Simulation summary

Crystal, Space group, Case, Theory, Remark, Result, experiment
SrIrCl6, C2/c, -, r2SCAN+rVV10, -, spontaneous magnetization 0.060 T; spin polarization of the density of states at the Fermi level -98 %, -
MoWO6, Pma2, -, DFT-LDA, doubtful: it includes the strain energy of another functional's geometry, ΔEf -2.41 eV/atom, -
Dy5Ge3C, P63/mcm, -, DFT (r2SCAN), -, "Drude plasma energy ħΩ_p 1.92 eV; vF,rms 2.06 ×10⁵ m/s; figure of merit ρ0λ 30.6 ×10⁻¹⁶ Ω m²; smallest principal plasma frequency 1.13 eV; largest principal plasma frequency 2.92 eV; ρλ product along the best axis 14.4 ×10⁻¹⁶ Ω m²", -
La3Th, Pm-3m, -, DFT (r2SCAN), -, shear modulus μ 16 GPa; Young's modulus E 40 GPa, -
LaIr2GeSi, I4mm, -, DFT (r2SCAN), -, bulk modulus 149 GPa, -
LaTa3O9, C2/m, "La vacancy, in the growth that favours it most", r2SCAN with HSE06 band edges, -, energy of defect formation with the Fermi level at the gap centre 1.42 eV, -
Fe3Si, Fm-3m, "Na substituting for Fe (next to 4 Fe and 4 Si), 1 in 24", DFT (PBEsol), -, electronic DOS in a window of about ±0.4 eV centered on the Fermi energy 0.924 states/eV per atom; degree of spin polarisation around EF 17.49 %; total magnetization of the cell 34.67 Bohr magnetons; largest on-site spin moment 2.481 Bohr magnetons, -
Ba2Ag3In4Al, P-4m2, -, DFT (r2SCAN), -, maximum ρλ over the transport axes 34.2 ×10⁻¹⁶ Ω m², -
RbAcPtO3, C2/m, -, DFT (r2SCAN), -, energy separation between the two highest valence bands 0.35 eV, -
Mg3SbN, Pm-3m, -, DFT (r2SCAN), -, ΔEf -0.75 eV/atom, -
C16H10N4, P-1, -, r2SCAN+rVV10, -, energy above the ground-state hull 167 meV/atom; cohesion energy 5.53 eV/atom; calculated density 1.55 g cm⁻³, -
Ru5Si3, Pbam, "(100) surface, ending in half a plane of Ru over half a plane of Ru and Si", DFT (r2SCAN), -, scalar surface stress ½ Tr f (positive if tensile) 0.2 N/m, -
YInTeO6, P-31c, -, DFT (r2SCAN), without LO-TO splitting, highest Γ-point phonon frequency 722 1/cm, -
HgAlInS2Te2, C2, -, DFT (PBEsol), doubtful, electron effective mass m* 0.14 m_e, -
Sc3Sb2, R-3m, -, MACE-MPA-0 (machine-learned potential), -, lowest zone-center optical phonon frequency (negative if imaginary) 50.96 1/cm, -
GaP/AlP heterostructure grown on AlP(001), -, -, HSE06 + SOC, -, conduction band offset ΔEc (positive if lower in GaP) -0.531 eV; valence band offset ΔEv (positive if lower in AlP) 0.632 eV; theoretical band gap Eg of GaP 2.149 eV; theoretical band gap Eg of AlP 2.250 eV, the interface of AlP with GaP (zincblende): valence band offset = 0.55 eV (GaP's edge is the higher)
"TiSi/Si(111), with P segregation", -, -, r2SCAN with HSE06 band edges, this method failed its lab check, Schottky barrier Φn 0.34 eV; Schottky barrier Φp 0.78 eV, -
MgPd8Ga2, C2/m, -, DFT (r2SCAN), -, Ga quadrupolar coupling magnitude 14.7 MHz; highest pure quadrupole resonance frequency of gallium 7.87 MHz, -
Ga2AlAs3, I-4m2, -, DFT (r2SCAN), -, lowest zone-center optical phonon frequency (negative if imaginary) 74.19 1/cm, -
LiWP2O7, P21, -, r2SCAN+U, -, magnitude of the W spin magnetic moment with spin-orbit coupling 1.50 Bohr magnetons; total spin magnetization with SOC 2.96 μB per formula unit, -
Ba2MgGa2As4, C2/m, -, r2SCAN+rVV10, -, "r.m.s. amplitude of vibration of gallium parallel to the a axis at 298 K 0.107 Å; RMS atomic displacement (Ga, b axis, 298 K) 0.099 Å; square root of the c-axis mean-square displacement (MSD) of Ga at 298 K 0.114 Å; r.m.s. amplitude of vibration of arsenic parallel to the a axis at 298 K 0.106 Å; RMS atomic displacement (As, b axis, 298 K) 0.099 Å; square root of the c-axis mean-square displacement (MSD) of As at 298 K 0.102 Å", -
NaLi3TiS4, P-43m, -, DFT (r2SCAN), without LO-TO splitting, highest Γ-point phonon frequency 501 1/cm, -
ScMn2Al4, I4/mmm, -, MACE-MPA-0 (machine-learned potential), -, bulk modulus 91 GPa, -
MnNiAl2, P4/mmm, -, r2SCAN + SOC, -, Ni orbital moment for magnetization along the c axis 0.003 Bohr magnetons; orbital magnetic moment of nickel with spins along the a axis 0.000 Bohr magnetons, -